Ca₃GeO (Imma) was studied in HSE06, where its conventional cell volume (20 atoms) equals 420.3 Å³.